Task: estimate the r2SCAN result for Ag3Mg2USe6 (C2/m).
Answer: hole effective mass mh* at 8° from [001] 0.64 m₀, hole mass along the b-axis 1.6 m₀ and hole eff. mass (8° from bc-plane normal) 1.8 m₀